First-principles data

DFT (r2SCAN) run on lanthanum platinum silicide La2PtSi2 (space group C2/m) finished: unit cell volume = 474.6 Å³, number of atoms in the cell = 20